r2SCAN+rVV10 run on SrCaCdBiAs in Cmc21, No. 36 finished: first-neighbor distance r(Cd–As) = 2.77 Å, first-neighbor distance r(Cd–Bi) = 2.87 Å, first-neighbor distance r(Ca–As) = 3.08 Å, first-neighbor distance r(Sr–As) = 3.27 Å
r2SCAN+rVV10 run on TlAg2SbCl6 in R-3, No. 148 finished: effective mass of electrons = 0.84 mₑ
r²SCAN run on Ag2SiSe3 in Cmc21 finished: calculated energy gap = 0.94 eV
r2SCAN+rVV10 run on W2Te3Se in Pm, No. 6 finished: one-dimensional r.m.s. amplitude of vibration of tungsten atoms at 0 K = 0.029 Å, one-dimensional r.m.s. amplitude of vibration of tellurium atoms at 0 K = 0.035 Å, one-dimensional r.m.s. amplitude of vibration of selenium atoms at 0 K = 0.038 Å
r2SCAN+U run on niobium tungsten oxide Nb2WO6 in P42/mnm, No. 136 finished: shear modulus of elasticity = 87.5 GPa, elastic modulus = 234 GPa, Poisson's ratio (μ) = 0.34, ρ = 7.23 g/cm^3, bulk modulus under hydrostatic loading = 242 GPa, A^U = 2.2
PBEsol run on Ag2InGaSe2Te2 in C2, No. 5 finished: lowest optical phonon frequency at Γ (imaginary shown as negative) = 24.46 cm⁻¹
r2SCAN+rVV10 run on strontium yttrium selenide SrY2Se3 in P-3m1, No. 164 finished: CIELAB lightness L* = 66, a* (CIELAB colour) = 16, CIELAB b* = 53, chroma (C*_ab) = 55
r2SCAN+U+rVV10 run on K4Ti4OI12 in Cm, No. 8 finished: first-neighbor distance r(Ti–O) = 2.02 Å, first-neighbor distance r(Ti–I) = 2.84 Å, first-neighbor distance r(K–I) = 3.47 Å